KMg2Mn2As3 (P4mm) was studied in DFT (r2SCAN), where its conventional cell volume (8 atoms) equals 190.5 Å³. Within DFT (r2SCAN), Ba6Y6RhPd24Zn8 (Amm2) is found to have a conventional cell volume of 1819 Å³ and a number of atoms in the cell of 90. rock-salt HfC (Fm-3m) was studied in DFT-LDA, where its unit cell volume equals 96.04 Å³ and its number of formula units Z equals 4. CsCl-type CsBr (Pm-3m) was studied in r²SCAN+D3(BJ), where its conventional cell volume (2 atoms) equals 78.76 Å³. Within DFT (PBE), Pb2HfTiO6 (I4/m) is found to have a conventional cell volume of 267.0 Å³ and a number of formula units Z of 2. Within DFT (PBEsol), Eu2SnTiO6 (P4/mmm) is found to have a cell volume of 125.4 Å³ and a number of atoms in the cell of 10. Pb2SeTe (R-3m) was studied in GFN1-xTB (tight binding), where its volume of the conventional unit cell (hexagonal axes) equals 335.8 Å³ and its number of atoms in the cell equals 12. Within r²SCAN+rVV10, Li2SiO3 (Cmc21) is found to have a cell volume of 231.6 Å³, a number of formula units Z of 4 and a volume per atom of 9.650 Å³. Within MS1, Ba4CaBi2O2 (P4/mmm) is found to have a unit cell volume of 295.6 Å³ and a number of atoms in the cell of 9. HfZr5Rh4Cu2 (I4mm) was studied in DFT (r2SCAN), where its volume of the conventional unit cell equals 418.6 Å³ and its number of formula units Z equals 2. Within r²SCAN+rVV10, Hg13Cd2 (R-3m) is found to have a conventional cell volume (hexagonal axes, Z = 3) of 1131 Å³ and a volume per atom of 25.14 Å³. Within r²SCAN+rVV10, AgBiNpS4 (Imma) is found to have a volume of the unit cell (28 atoms) of 720.4 Å³. Ta2Fe3Ni (R-3m) was studied in DFT (PBEsol), where its cell volume V (hexagonal axes, 18 atoms) equals 224.8 Å³. Cr2AlC MAX phase was studied in revTPSS, where its volume of the conventional unit cell (Z = 2) equals 87.52 Å³. MnS2 (R-3m) was studied in r²SCAN+rVV10, where its unit-cell volume (hexagonal axes, 9 atoms) equals 166.3 Å³. NbOI2 (C2) was studied in r²SCAN+D4, where its cell volume V equals 442.9 Å³, its number of atoms in the cell equals 16 and its volume per atom equals 27.68 Å³. Within EAM (force field), TaTiCo4Al10 (C2/m) is found to have a conventional cell volume (32 atoms) of 484.0 Å³. Within vdW-DF2, Ta8AlGaGe2 (P422) is found to have a cell volume of 215.6 Å³ and a number of atoms in the cell of 12. GeSiO4 (I-4) was studied in PET-MAD-S 1.6 (machine-learned potential), where its volume of the conventional unit cell (12 atoms) equals 183.9 Å³. Y9Pd6H (R3) was studied in DFT (r2SCAN), where its cell volume (hexagonal axes, Z = 3) equals 1103 Å³. Within r²SCAN+rVV10, BaEuZnS3 (Cmcm) is found to have a cell volume (Z = 4) of 605.5 Å³. In4WO5 (P-1) was studied in DFT (r2SCAN), where its volume of the conventional unit cell (Z = 8) equals 1286 Å³. Within hybrid DFT (HSE06), Cd3HfRh8 (P3m1) is found to have a cell volume V of 191.3 Å³ and a number of formula units Z of 1. TiAuAl (Immm) was studied in rSCAN, where its unit-cell volume equals 194.1 Å³ and its number of formula units Z equals 4. Cs2SnCl3Br (I4mm) was studied in DFT (r2SCAN), where its unit cell volume (14 atoms) equals 550.5 Å³. TbZnSn2 (P4/nmm) was studied in DFT (r2SCAN), where its cell volume V (Z = 2) equals 185.7 Å³. Within DFT (r2SCAN), K2La2Ti3O10 (I4/mmm) is found to have a unit cell volume (Z = 2) of 447.8 Å³. La2ZnSn (Pmm2) was studied in SOGGA (remark: doubtful: it relaxed to a cell whose proportions differ from the given one's by over 8%), where its unit cell volume equals 104.5 Å³, its number of formula units Z equals 1 and its volume per atom equals 26.14 Å³. Within rev-vdW-DF2, WS3 (P4/nmm) is found to have a unit-cell volume (8 atoms) of 230.9 Å³. Within DFT (PBEsol), MgPd2Zn (Fm-3m) is found to have a unit cell volume of 231.5 Å³ and a number of formula units Z of 4. Within DFT (PBE), Ir is found to have a unit-cell volume of 58.06 Å³, a number of atoms in the cell of 4 and a volume per atom of 14.51 Å³. Within DFT (PBE), ZnCd3O4 (Pm-3m) is found to have a unit-cell volume of 102.4 Å³ and a number of formula units Z of 1.